Within r²SCAN+rVV10, VRh3(110) on top of Cu(111), coincidence cell 3 is found to have a work of separation of 3.59 J m-2, a shortest nearest-neighbour distance across the interface of 2.43 Å and a contact potential difference of -0.634 eV.